Simulation summary

[r2SCAN] Sc₂CuSb (space group Amm2, #38), Mössbauer hyperfine parameters of 121Sb: isomeric shift of Sb referred to InSb = 1.96 mm/s, Sb quadrupole coupling constant = 2.78 mm/s, principal component of the electric field gradient at the antimony site = -6.33 ×10²¹ V/m², η of the EFG at Sb = 0.54
[r²SCAN+D3(BJ)] MgAgSe2O6 (space group C2/m), neutral O interstitial, 30-atom cell: average DOS within approximately ±0.4 eV of the Fermi level = 0.203 states/eV per atom
[r²SCAN+rVV10] La₈As₃Se₄ (space group C2/m, #12): computed E_gap = 0.00 eV
[GFN1-xTB (tight binding)] In₅P₂As₂Sb (space group C2, #5): G_VRH = 15.81 GPa, E_Hill = 43.36 GPa, Hill-averaged Poisson ratio = 0.371, Vickers hardness predicted by an empirical model = 2.387 GPa, polycrystalline longitudinal sound velocity = 3.816 km s⁻¹, transverse sound velocity vt of the polycrystalline aggregate = 1.727 km s⁻¹
[HSE06] Ta4W5 (space group P-3m1), (10-10) surface, 3.9 Å film: computed E_gap = 0.00 eV
[r²SCAN+rVV10] C₈H₄N₈Tl₂ (space group C2/c, #15): principal component of the electric field gradient at the thallium site = 8.55 ×10²¹ V/m², η of the EFG at Tl = 0.76
[HSE06] HfNbRuN₃ (space group P312, #149): computed E_gap = 0.00 eV
[r²SCAN+rVV10] C₆H₅N₂NaO₆ (space group C2, #5): ΔHf = -0.46 eV per atom
[r2SCAN] LaZn₃As₃ (space group R-3, #148): computed minimum direct band gap = 1.03 eV
[r²SCAN+U] LaMgMnSnO6 (space group Pc): mean atomic volume = 12.0 Å^3/atom
[r²SCAN+U] Cs₂NaUOF₅ (space group I4mm, #107): average Cs Bader charge = 0.90 e, average Na Bader charge = 0.91 e, average U Bader charge = 2.63 e, average O Bader charge = -1.24 e, average F Bader charge = -0.82 e
[r2SCAN] NaSrP3O9 (space group P-1), at 300 K: phonon thermal conductivity = 1.6 W/m-K, κL (isotopically pure) = 1.6 W/m-K, κ_lat (grain size 100 nm) = 1.5 W/m-K, phonon thermal diffusivity = 0.80 mm²/s, ρc_v = 2.06 MJ/(m³ K), anharmonic linewidth/frequency (heat-capacity-weighted, %) = 3.7
[r2SCAN] Ag3Mg2SbO6 (space group P3112): mean linear thermal expansivity at 200 K = 6.8 10⁻⁶/K, mean linear thermal expansivity at 300 K = 8.6 10⁻⁶/K, mean linear thermal expansivity at 400 K = 9.6 10⁻⁶/K, mean linear thermal expansivity at 500 K = 10.1 10⁻⁶/K, mean linear thermal expansivity at 700 K = 10.6 10⁻⁶/K, mean linear thermal expansivity at 1000 K = 10.9 10⁻⁶/K
[r²SCAN shifted to the HSE06 gap] FrIn₅S₈ (space group C2/m, #12): n∞ = 2.52, electronic part of the relative permittivity (εel) = 6.38, real part of the complex refractive index at 589 nm = 2.74, optical birefringence (λ → ∞) = 0.017, optical anisotropy Δn (589 nm) = 0.042, threshold energy for direct absorption of 1 per micrometer = 2.61 eV
[r2SCAN] BeAl2C2 (space group P63/mmc): density ρ = 2.86 g/cm^3, E_coh per atom = 5.36 eV per atom
[r²SCAN+U] CaNi₂O₃(O₂) (space group Pmmn, #59), at 300 K: v_median of heat carriers along the axis of largest κ = 3.3 km s⁻¹, median τ of heat-carrying phonons along the κ_max direction = 24 ps
[GW (G0W0@HSE06)] GeSiO₄ (space group Cmmm, #65): computed minimum direct band gap = 6.665 eV
[r2SCAN] Mn₆GaGe (space group P-6m2, #187): product of resistivity and electron mean free path along the least favourable axis = 19.4 ×10⁻¹⁶ Ω m², spin polarisation of the current = -22 %
[rev-vdW-DF2] Sn₂TiSe₅S (space group Cm, #8): ΔHf = -0.60 eV per atom
[r2SCAN] Nb4CuSi (space group P4/mcc), dilute Y solute (remark: it replaces Nb): solution energy at the solubility limit = 2.07 eV, solute relaxation volume = 8.4 Å³ per solute atom
[HSE06] K₉Fe₂S₇ (space group P2₁3, #198): computed minimum direct band gap = 2.92 eV
[r2SCAN] La3Ni2Au4 (space group C2/m): mean atomic volume = 22.9 Å^3/atom
[r²SCAN with spin–orbit coupling] PdGeS₃ (space group C2/m, #12), electrons in the conduction band: max. power factor/τ (T = 600 K) = 30 ×10¹⁰ W/(m K² s), max. power factor/τ (T = 900 K) = 48 ×10¹⁰ W/(m K² s)
[HSE06] rock-salt NiO, (110) face, terminated by NiO over NiO, from the bulk band edges: surface IP = 6.15 eV; vs measured: NiO (Fm-3m): surface ionisation energy = 5.4 eV